Within r²SCAN+rVV10, Sn-119 Mossbauer data on intermetallic Sr3PdSn3Bi2 in No. 189 is found to have a δ(Sn) relative to CaSnO3 or SnO2 of 2.37 mm/s, a quadrupole splitting (QS) at the Sn site of 1.22 mm/s, a principal EFG component V_zz at the Sn site of -13.8 ×10²¹ V/m² and a (V_xx − V_yy)/V_zz at the Sn site of 0.61.
Sn-119 Mossbauer data on lanthanum tin telluride La3SnTe2 in No. 71 was studied in r²SCAN+rVV10, where its δ(Sn) relative to CaSnO3 or SnO2 equals 1.96 mm/s, its quadrupole splitting (QS) at the Sn site equals -0.33 mm/s, its principal EFG component V_zz at the Sn site equals 3.66 ×10²¹ V/m² and its (V_xx − V_yy)/V_zz at the Sn site equals 0.69.
The 119Sn Mössbauer spectrum of Mg4CoSn in Immm was studied in r²SCAN, where its δ(Sn) relative to CaSnO3 or SnO2 equals 1.98 mm/s, its quadrupole splitting (QS) at the Sn site equals 0.47 mm/s, its principal EFG component V_zz at the Sn site equals -5.66 ×10²¹ V/m² and its (V_xx − V_yy)/V_zz at the Sn site equals 0.17.
Within r²SCAN, Sn-119 Mossbauer data on intermetallic CaPtSn in No. 189 is found to have a δ(Sn) relative to CaSnO3 or SnO2 of 1.81 mm/s, a quadrupole splitting (QS) at the Sn site of -0.53 mm/s, a principal EFG component V_zz at the Sn site of 6.19 ×10²¹ V/m² and a (V_xx − V_yy)/V_zz at the Sn site of 0.40.